First-principles data

Crystal & Symmetry & Theory & Remark & top zone-centre optical mode [cm⁻¹] \\
\hline
NiRhNbO6 & P4_2nm & r2SCAN+U & without LO-TO splitting & 797 \\